With PBEsol, we obtain for Hf4AlC3 (P63/mmc) a cell volume (16 atoms) of 230.4 Å³.
Calculations on RbGaMnO4 (Imm2) with PBE+U yield a cell volume (28 atoms) of 515.8 Å³ and a volume per atom of 18.42 Å³.
Calculations on Ta2NbAu (P4/mmm) with HSE06 yield a cell volume of 70.86 Å³, a number of atoms in the cell of 4 and a volume per atom of 17.72 Å³.
Calculations on GaAl7As8 (Pmm2) with GFN1-xTB (tight binding) yield a cell volume of 351.3 Å³ and a number of atoms in the cell of 16.
Calculations on NaGaS2 (P-6m2) with PBE+D3(BJ) yield a cell volume of 191.4 Å³, a number of formula units Z of 2 and a volume per atom of 23.93 Å³.
With HSE06, we obtain for ZnTe (I4/m) a cell volume (16 atoms) of 553.2 Å³.
Calculations on ScNbNi2 (Pm) with PBEsol yield a cell volume (Z = 1) of 58.95 Å³.
With r2SCAN, we obtain for CsLiHfSe3 (Cmcm) a cell volume of 656.2 Å³ and a number of formula units Z of 4.
With HSE06, we obtain for zircon-type NbBO4 a cell volume of 210.7 Å³ and a number of atoms in the cell of 24.
With r2SCAN, we obtain for WIr6 (P63/m) a cell volume of 201.6 Å³, a number of formula units Z of 2 and a volume per atom of 14.40 Å³.
Calculations on LaAgMgIn4 (P4/mmm) with LDA yield a cell volume (7 atoms) of 165.3 Å³.
Calculations on PtNiB2 (Pmn21) with vdW-DF3-opt1 yield a cell volume of 76.99 Å³ and a number of atoms in the cell of 8.
With PBE+rVV10L, we obtain for HfZr (Cmmm) a cell volume of 89.35 Å³ and a number of atoms in the cell of 4.
Calculations on RbFe2As2 (I4/mmm) with MACE-MPA-0 (machine-learned potential) yield a cell volume of 206.6 Å³ and a number of formula units Z of 2.
With r2SCAN+D3(BJ), we obtain for FeAs2O (Pmc21) a cell volume (8 atoms) of 152.0 Å³.
With PBEsol, we obtain for Cs3RbNa2P2 (P3m1) a cell volume of 290.4 Å³ and a number of atoms in the cell of 8.